{"compound": "TaVNi6", "space_group": "Pmm2", "method": "PBEsol", "volume of the conventional unit cell [Å³]": 90.84, "number of atoms in the cell": 8}
{"compound": "CuHg2InTe4", "space_group": "Cm", "method": "HISS", "unit cell volume (16 atoms) [Å³]": 517.6}
{"compound": "lanthanum hafnate", "space_group": "C2/m", "method": "vdW-DF3-opt2", "unit cell volume (Z = 2) [Å³]": 395.5, "volume per atom [Å³]": 17.98}
{"compound": "CuSnO2", "space_group": "P4mm", "method": "r2SCAN+D3(BJ)", "remark": "doubtful: it relaxed to a cell whose proportions differ from the given one's by over 8%", "unit-cell volume [Å³]": 64.30, "number of formula units Z": 1, "volume per atom [Å³]": 16.07}
{"compound": "B2NP", "space_group": "R3m", "method": "AM05", "volume of the conventional unit cell (hexagonal axes) [Å³]": 104.2, "number of formula units Z": 3}
{"compound": "MnAl3N4", "space_group": "Cm", "method": "r²SCAN", "unit cell volume [Å³]": 172.2, "number of atoms in the cell": 16, "volume per atom [Å³]": 10.76}
{"compound": "SnV2O6", "space_group": "C2/m", "method": "r²SCAN", "unit cell volume (Z = 2) [Å³]": 200.5}
{"compound": "K2Ru3CuP4", "space_group": "P-4m2", "method": "r²SCAN", "volume of the unit cell (10 atoms) [Å³]": 201.8}
{"compound": "V2AgPd5", "space_group": "I4/mmm", "method": "r²SCAN", "remark": "not the ground state", "cell volume V (Z = 2) [Å³]": 239.4}
{"compound": "Ag2GeO2", "space_group": "C2/c", "method": "MACE-MPA-0 (machine-learned potential)", "unit-cell volume (20 atoms) [Å³]": 327.1}
{"compound": "Co3Pd5", "space_group": "P4/mmm", "method": "PBEsol", "unit cell volume [Å³]": 105.3, "number of atoms in the cell": 8}
{"compound": "Ag3ScIn2Te6", "space_group": "C2", "method": "LDA", "unit-cell volume (24 atoms) [Å³]": 764.6}